r2SCAN meta-GGA predicts that (212)-oriented NiSi contact on (001)-oriented silicon, with indium substituted for silicon at the interface (sheet concentration of 1.69×10¹⁴ atoms/cm²) (remark: the contact is strongly strained; an idealized interface; this method failed its lab check) has a site energy when replacing silicon in the interior of NiSi, with the main interface site taken as zero of 0.90 eV.